DFT results

monoclinic GaSe3V [P21/m, #11] was studied in r2SCAN+rVV10, where its in-plane me* equals 1.7 mₑ, its n-type DOS effective mass equals 3.2 mₑ, its NC (300 K) equals 1.5e+20 cm⁻³, its CB1–CB2 separation within the CBM spin channel equals 0.00 eV, its hole eff. mass equals 1.7 mₑ and its in-plane hole effective mass m*h,∥ equals 1.3 mₑ.

Within r2SCAN, tetragonal Cr2GePt9 [P4/mmm, #123] is found to have an average Bader charge of Cr of 1.19 e, an average Bader charge of Pt of -0.35 e and an average Bader charge of Ge of 0.80 e.

Within r2SCAN, hexagonal AlC2V4Zn [P-6m2, #187] is found to have an E_form of -0.51 eV/atom.

tetragonal As3RbZn4 [P4/mmm, #123] was studied in r2SCAN, where its G-modulus equals 21.5 GPa, its Young's modulus E equals 54.4 GPa, its Poisson's ratio ν equals 0.26, its theoretical density equals 5.29 g/cm³, its hydrostatic bulk modulus equals 36.7 GPa and its universal anisotropy index A^U equals 1.1.

Within r2SCAN, monoclinic Ga2Mg3Y2 [C2/m, #12] is found to have an unscreened Drude plasma frequency ħω_p of 3.70 eV, a smallest eigenvalue of the unscreened plasma frequency tensor of 2.99 eV, a lowest plasmon energy of 12.78 eV, a Q_LSP (−ε′/ε″) at 633 nm of 0.25, a solar-weighted absorptance of an optically thick sample of 40 % and a luminous transmittance T_lum for a 10 nm thin film of 30 %.

SrScB12 [P4/mmm] was studied in r2SCAN, where its Fermi-level DOS projected onto Sr 4d orbitals (per eV per Sr atom) equals 0.056, its Fermi-level DOS projected onto Sc 3d orbitals (per eV per Sc atom) equals 0.85 and its Fermi-level DOS projected onto B 2p orbitals (per eV per B atom) equals 0.034.

Within r2SCAN and r2SCAN+rVV10, tetragonal Cd3Mg2S4Te [I-4m2, #119] is found to have an ωLO,max of 377 cm⁻¹.

tetragonal AgLa2Sn8 [P4/mmm, #123] was studied in r2SCAN, where its electronic density of states at the Fermi level N(EF) equals 0.48 per eV per atom.

orthorhombic Cd2InLa3Mg3Sc3 [Imm2, #44] was studied in PBEsol, where its cell volume per atom equals 25.6 A^3/atom.

B33 HfNi [Cmcm, #63] was studied in r2SCAN, where its average Bader charge of Hf equals 1.49 e and its average Bader charge of Ni equals -1.49 e.

trigonal PtS2Se2Ti [P-3m1, #164] (at 6 gigapascals) was studied in r2SCAN+D3(BJ), where its cell volume per atom equals 18.1 A^3/atom.

Within r2SCAN + SOC, holes in CaAgInF6 [P42nm] (remark: The holes are so heavy that they may hop rather than move in bands, which the calculation assumes) is found to have a Seebeck coefficient α for a doping density of 1e+18/cm³ at 300 K of 811 μV/K, a Seebeck coefficient α for a doping density of 1e+19/cm³ at 300 K of 612 μV/K, a Seebeck coefficient α for a doping density of 1e+20/cm³ at 300 K of 413 μV/K and a Seebeck coefficient α for a doping density of 1e+21/cm³ at 300 K of 210 μV/K.

Within r2SCAN, C15b AuBe5 (remark: without LO-TO splitting) is found to have a maximum zone-center phonon frequency (no LO-TO splitting) of 825 cm⁻¹.

N(O) in monoclinic Bi2MgO4 [C2/m, #12] (Wyckoff position 4i (0.17, 0, 0.81)) was studied in HSE06, where its (3+/2+) charge transition level above the VBM equals 1.22 eV and its (3+/2+) charge transition level below the CBM equals 2.01 eV.

monoclinic P2Zn was studied in r2SCAN, where its mean linear thermal expansivity at 100 K equals 2.6 10⁻⁶/K, its mean linear thermal expansivity at 200 K equals 5.7 10⁻⁶/K, its mean linear thermal expansivity at 300 K equals 7.0 10⁻⁶/K, its mean linear thermal expansivity at 400 K equals 7.6 10⁻⁶/K, its mean linear thermal expansivity at 500 K equals 7.9 10⁻⁶/K and its mean linear thermal expansivity at 700 K equals 8.1 10⁻⁶/K.

orthorhombic CrS3Y [Pnma, #62] (absolute temperature 300 K) was studied in r2SCAN, where its Λ_median of heat-carrying phonons equals 18 nm, its median phonon group velocity (heat-carrying modes) equals 2.7 km s⁻¹ and its median relaxation time of heat-carrying phonons equals 6.0 ps.